Task: estimate the Boltzmann equation in PET-MAD, on a structure that the potential relaxed and DFT didn't result for Rb2AgAlSb2 (space group Ibam) (temperature: 300).
Answer: mean ratio of phonon linewidth to phonon frequency at 300 K from the Boltzmann equation with MLIP force constants 11.30 %